Calculated properties

Mn2Ru4GaGe (R-3m, rhombohedral) / r2SCAN, with independent particles / 193 nm k value of the film 2.19 / real part of the film's complex refractive index at 193 nm 1.53 / absorber thickness for OD = 3 at λ = 193 nm 50 nm
YAG (Y3Al5O12) (Ia-3d, cubic) / r2SCAN with the gap of HSE06, with independent particles / 193 nm k value of the film 0.00 / real part of the film's complex refractive index at 193 nm 2.06